Calculated properties

| formula | space group | functional | unit-cell volume (hexagonal axes, Z = 3) [Å³] | volume per atom [Å³] |
|---|---|---|---|---|
| Ba-Pt-Au compound Ba8PtAu4 | R-3m | r2SCAN | 1732 | 44.42 |